First-principles data

| Formula | Symmetry | System | Functional | Remark | Result | measured |
|---|---|---|---|---|---|---|
| BaTb2ZnO5 | Pnma | - | r2SCAN shifted to the HSE06 gap | - | RI (long-wavelength limit) 1.99; ion-clamped dielectric constant 3.97; optical constant n at 589 nm 2.03; static electronic birefringence 0.019; birefringence value (Δn) at λ = 589 nm 0.020; Abbe value 42 | - |
| Li<sub>6</sub>TaNbO<sub>8</sub> | P-1, no. 2 | - | LDA | - | computed E<sub>gap</sub> 2.35 eV | - |
| α-SrSiO<sub>3</sub> | C2/c, no. 15 | -1.5% (010) biaxial strain, out-of-plane dimension fixed | r²SCAN | doubtful | direction-averaged hole mass m<sub>h</sub> (harmonic mean) 4.350 m₀ | - |
| Cs<sub>3</sub>Li<sub>2</sub>GaMo<sub>4</sub>O<sub>16</sub> | I-42d, no. 122 | - | r²SCAN | - | volume per atom 17.4 Å³/atom | - |
| Zr9Co7In14 | Fm-3m | - | r2SCAN with spin–orbit coupling | - | spin magnetization μ₀M 0.06 T | - |
| Ru2Si | Pnma | - | r²SCAN | - | real part of the dielectric constant at a wavelength of 633 nm -0.21; imaginary permittivity ε″ at 633 nm 33 | - |
| Ti<sub>5</sub>TaIn<sub>2</sub> | I4/mmm, no. 139 | - | r²SCAN | - | average Ti Bader charge 0.76 e; average Ta Bader charge -1.68 e; average In Bader charge -1.05 e | - |
| Mg2Pd3In3 | P63/mcm | - | MS2 | - | volume per atom 18.2 Å³/atom | - |
| ordered La<sub>3</sub>In<sub>0.5</sub>Al<sub>0.5</sub> | P4/mmm, no. 123 | - | r²SCAN | - | interband ε<sub>2</sub> at 0.5 eV 52; interband ε<sub>2</sub> at 0.75 eV 43; interband ε<sub>2</sub> at 1 eV 45; interband ε<sub>2</sub> at 1.25 eV 41; interband ε<sub>2</sub> at 1.5 eV 36; interband ε<sub>2</sub> at 2 eV 26 | - |
| SiO2 | Ama2 | - | r²SCAN | - | lowest zone-center optical phonon frequency (negative if imaginary) 30.57 cm⁻¹ | - |
| ceria (CeO2) | Fm-3m | - | r²SCAN | - | wavenumber of the highest-lying longitudinal polar phonon 542 cm⁻¹ | zone-centre LO phonon 585 cm⁻¹ (F1u mode) |
| CuHg<sub>2</sub>GaS<sub>4</sub> | I-4, no. 82 | vacant Ga site, in the growth limit that most favours this defect | r2SCAN with HSE06 band edges | - | charge-state +1 formation energy (E<sub>F</sub> at the VB maximum) 1.59 eV; charge-state -1 formation energy (E<sub>F</sub> at the VB maximum) 2.61 eV; charge-state -3 formation energy (E<sub>F</sub> at the VB maximum) 4.04 eV | - |
| HfCu | P4mm, no. 99 | - | r²SCAN | - | number of electrons in occupied 5d states per Hf atom 3.2; occupied Hf 5d band center relative to the Fermi level -2.06 eV; number of electrons in occupied 3d states per Cu atom 9.7; occupied Cu 3d band center relative to the Fermi level -3.55 eV | - |
| Fm-3m Ag(111) on Pna21 MgSiN2(100), fit 2 | - | - | r2SCAN+rVV10 | this method failed a lab check: work of separation | interfacial work of separation 1.32 J/m2 | - |
| Sc<sub>2</sub>MgZr<sub>5</sub> | Amm2, no. 38 | - | r²SCAN | - | shortest Zr–Zr distance 3.15 angstrom; nearest-neighbour bond length d(Sc–Mg) 3.17 angstrom; nearest-neighbour bond length d(Sc–Zr) 3.18 angstrom | - |
| LaH<sub>2</sub>Br | R-3m, no. 166 | under 6 GPa | rVV10 | - | lowest zone-center optical phonon frequency (negative if imaginary) 53.87 cm⁻¹ | - |
| Cu2S | P43212 | - | r²SCAN | - | EFG V<sub>zz</sub> (Cu) 5.62 ×10²¹ V/m²; copper electric field gradient (EFG) asymmetry parameter 0.45; magnitude of the Cu quadrupole coupling constant 29.9 MHz; highest pure quadrupole resonance frequency of copper 15.4 MHz; EFG V<sub>zz</sub> (S) -6.49 ×10²¹ V/m²; sulfur electric field gradient (EFG) asymmetry parameter 0.35 | - |
| AcSb<sub>5</sub>O<sub>12</sub> | R-3m, no. 166 | - | r²SCAN | - | shear modulus G 60.1 GPa; E-modulus 148 GPa; ν 0.23; D<sub>calc</sub> 6.47 g/cc; incompressibility K 85.1 GPa; A<sub>U</sub> 0.62 | - |
| Ni<sub>2</sub>CuAl<sub>3</sub> | Cmmm, no. 65 | under 5 GPa | HSE06 | without LO-TO splitting | highest Γ-point phonon frequency 356 cm⁻¹ | - |
| CdF2 | Pnma | - | r²SCAN | - | D<sub>calc</sub> 6.951 g/cc; average nearest-neighbor distance 2.273 angstrom; lattice parameter b 3.557 angstrom; lattice constant c 6.929 angstrom; average distance between Cd and its 7 nearest neighbours 2.317 angstrom | CdF2 (Fm-3m): density 6.33 g/cm³ (298 K) |
| Ti10Ga3As3 | P-62m | - | r²SCAN | - | worst-axis ρ<sub>0λ</sub> 32.6 ×10⁻¹⁶ Ω m² | - |
| CrPa<sub>4</sub>O<sub>10</sub> | P-1, no. 2 | - | r²SCAN | - | number of electrons in occupied 2p states per O atom 4.6; occupied O 2p band center relative to the Fermi level -5.75 eV | - |
| KAgO | I4/mmm, no. 139 | - | r²SCAN | - | m*<sub>DOS</sub> (electrons) 0.96 m₀; effective density of states for electrons at T = 300 K 2.4e+19 cm^-3; energy offset of the second conduction band from the first 0.84 eV; effective mass of holes 4.5 m₀; m<sub>h</sub>* (DOS) 5.2 m₀; effective DOS N<sub>v</sub> (T = 300 K) 3e+20 cm^-3 | - |
| Ba₂FeSnO₆ | No. 225 | - | r2SCAN+U | - | net magnetic moment μ 0.40 μB/atom | - |
| Rb<sub>3</sub>SmDy<sub>2</sub>Se<sub>6</sub> | C2/m, no. 12 | - | r2SCAN+rVV10 | - | nearest-neighbour bond length d(Dy–Se) 2.88 angstrom; nearest-neighbour bond length d(Sm–Se) 2.93 angstrom; nearest-neighbour bond length d(Rb–Se) 3.38 angstrom | - |
| TaS<sub>2</sub> | Cm, no. 8 | - | r2SCAN+D3(BJ) | - | computed E<sub>gap</sub> 0.00 eV | - |
| SrTiO | Pmma, no. 51 | - | r²SCAN | - | net magnetic moment μ 0.03 μB/atom | - |
| MgCN<sub>2</sub> | R-3m, no. 166 | vanadium-on-Mg substitution | r2SCAN with HSE06 band edges | - | (2+/+) thermodynamic transition level above the valence band edge 0.37 eV; (2+/+) thermodynamic transition level below the conduction band edge 4.71 eV; (+/0) thermodynamic transition level above the valence band edge 1.94 eV; (+/0) thermodynamic transition level below the conduction band edge 3.15 eV; (0/3−) thermodynamic transition level above the valence band edge 4.46 eV; (0/3−) thermodynamic transition level below the conduction band edge 0.62 eV | - |
| TaMoCo<sub>6</sub> | P-6m2, no. 187 | - | r²SCAN | metallic, and in good metals electrons carry most of the heat | κ<sub>e</sub> (Wiedemann–Franz, 300 K) 43 W/(m K); bulk/shear modulus ratio 1.99; longitudinal speed of sound 5.74 km/s; transverse wave speed c<sub>T</sub> 3.15 km/s; Debye-averaged speed of sound 3.51 km/s; Debye temperature 460 K; minimum lattice thermal conductivity 1.3 W/(m K) | - |
| AgSbSe2 | I41/amd | 121Sb Mössbauer spectrum | r²SCAN | - | Sb isomer shift relative to InSb -6.10 mm/s; antimony electric field gradient (EFG) asymmetry parameter 0.00 | - |
| Y<sub>2</sub>PdPt<sub>3</sub>Al<sub>2</sub> | P3m1, no. 156 | - | r²SCAN | - | phonon cutoff energy 38 meV | - |
| InTiSnCl<sub>6</sub> | C2, no. 5 | - | HSE06 | - | computed E<sub>gap</sub> 2.44 eV | - |